Calculated properties

At the r²SCAN level, alpha-NaVO3 shows a volume of the conventional unit cell of 553.6 Å³ and a number of atoms in the cell of 40.

At the r²SCAN level, LuScGe2 in Pm shows a cell volume of 80.15 Å³ and a number of formula units Z of 1.

According to r²SCAN, the Ta-Nb-Au compound Ta3Nb5Au2 in Amm2 has a cell volume V (20 atoms) of 356.1 Å³.

At the r²SCAN level, the niobium molybdenum carbide Nb2Mo2C3 in C2/m shows a volume of the conventional unit cell (Z = 2) of 169.7 Å³ and a volume per atom of 12.12 Å³.

According to r²SCAN, the cobalt manganese fluoride CoMnF6 in R-3 has a unit cell volume (hexagonal axes) of 273.9 Å³, a number of atoms in the cell of 24 and a volume per atom of 11.41 Å³.

According to MACE-MPA-0 (machine-learned potential), Cu2ZnO3 in P-3m1 has a unit-cell volume (Z = 1) of 58.90 Å³ and a volume per atom of 9.817 Å³.

At the r²SCAN level, D03 PrMg3 shows a volume of the unit cell (Z = 4) of 409.1 Å³.

At the r²SCAN level, the Pt-Ni compound PtNi in R-3m shows a unit cell volume (hexagonal axes) of 80.29 Å³, a number of atoms in the cell of 6 and a volume per atom of 13.38 Å³.

According to PET-OMat-S (machine-learned potential), the Al-Zr compound Al3Zr in P4/mmm has a cell volume V of 72.38 Å³ and a number of formula units Z of 1.

At the r²SCAN level, the Sr-Cu-Al compound Sr2Cu5Al5 in Amm2 shows a unit-cell volume (Z = 2) of 438.2 Å³ and a volume per atom of 18.26 Å³.

At the SevenNet-l3i5 (machine-learned potential) level, the Ru-Cu-Al compound RuCu3Al in I4mm shows a unit-cell volume of 129.4 Å³ and a number of atoms in the cell of 10.

At the PET-OMat-S (machine-learned potential) level, Pd2Co2SeSTe2 in P3m1 shows a cell volume V of 142.7 Å³ and a number of atoms in the cell of 8.

At the rVV10 level, 2H-SnS2 in P-3m1 shows a cell volume V of 70.75 Å³, a number of formula units Z of 1 and a volume per atom of 23.58 Å³.

At the SevenNet-l3i5 (machine-learned potential) level, the magnesium silver titanium sulfide MgAg2TiS4 in I-42m shows a unit-cell volume of 372.7 Å³ and a number of formula units Z of 2.

According to HSE, the gallium aluminum oxide Ga3AlO6 in R-3 has a volume of the unit cell (hexagonal axes) of 559.8 Å³ and a number of formula units Z of 6.

At the LDA+U level, Li2BaTiO4 in I-42m shows a unit cell volume of 203.7 Å³ and a number of formula units Z of 2.

According to vdW-DF-cx, LiAgScAlSe4 in I-4 has a volume of the conventional unit cell of 405.5 Å³ and a number of atoms in the cell of 16.

According to r2SCAN+rVV10, CuTaNbS4 in P3m1 has a conventional cell volume of 123.7 Å³ and a number of formula units Z of 1.

At the HSE level, the barium lanthanum oxide Ba2La2O5 in P4/mmm shows a cell volume (Z = 1) of 184.0 Å³.

According to r²SCAN, the strontium nickel rhodium antimonide SrNiRhSb2 in P4/nmm has a cell volume (10 atoms) of 215.7 Å³.

According to r²SCAN, the calcium iron cobalt boride CaFeCo2B2 in Cmmm has a cell volume of 132.7 Å³ and a number of formula units Z of 2.

At the r²SCAN level, Pr4N2Se3 in C2/c shows a cell volume (36 atoms) of 893.2 Å³ and a volume per atom of 24.81 Å³.

At the r²SCAN level, the barium silver carbide Ba2AgC in Cmce shows a cell volume (Z = 24) of 3114 Å³.

At the PET-OMat-S (machine-learned potential) level, ZrSi3O8 in Cmmm shows a unit cell volume of 222.3 Å³, a number of atoms in the cell of 24 and a volume per atom of 9.262 Å³.

According to PET-OMat-S+D3(BJ) (machine-learned potential), the yttrium aluminum nitride Y3AlN4 in R-3m has a cell volume (hexagonal axes) of 307.7 Å³ and a number of atoms in the cell of 24.

According to AM05, the cesium palladium selenide Cs2Pd3Se4 in Fmmm has a unit cell volume (Z = 4) of 1079 Å³ and a volume per atom of 29.96 Å³.

According to r2SCAN+rVV10, the rubidium thallium chloride Rb3TlCl4 in Im-3m has a unit-cell volume (16 atoms) of 459.8 Å³.

According to r²SCAN, the Al-Rh compound AlRh in Cmmm has a conventional cell volume (Z = 2) of 52.80 Å³ and a volume per atom of 13.20 Å³.

At the MACE-MPA-0 (machine-learned potential) level, the thallium lithium manganese hydride Tl2LiMnH6 in P-3m1 shows a cell volume of 131.3 Å³ and a number of formula units Z of 1.

At the Stillinger-Weber (force field) level, the cadmium mercury sulfide Cd2HgS3 in Cmc21 shows a cell volume V (24 atoms) of 598.4 Å³.

According to r²SCAN, Ti2Pt2AlP in R3m has a conventional cell volume (hexagonal axes, Z = 3) of 309.0 Å³ and a volume per atom of 17.17 Å³.

According to r²SCAN, MoP in P-6m2 has a cell volume V (Z = 1) of 28.84 Å³.